First-principles data

(010) monoclinic NbCaF$_{7}$ surface (space group P2$_{1}$/m), F termination above F and CaNbF$_{3}$, from the bulk band edges by r²SCAN => surface EA 4.84 eV